* Mg6GeO8 in Fm-3m, antisite germanium on the magnesium sublattice: r2SCAN with HSE06 band edges (remark: further charges may be stable) emission width at 300 K (hole capture at charge 0) 0.77 eV
* GaTeCl in Pnnm, antisite tellurium on the chlorine sublattice: r2SCAN+rVV10 with HSE06 band edges emission width at 300 K (hole capture at charge -1) 0.25 eV
* In6MoO12 in R-3, C on O's site, site 18f at 0.02 0.18 0.88: r2SCAN with HSE06 band edges emission width at 300 K (hole capture at charge +3) 0.67 eV
* lanthanum tantalum oxide (LaTa3O9) in Pnma, native oxygen interstitial: r2SCAN with HSE06 band edges emission width at 300 K (electron capture at charge +1) 0.69 eV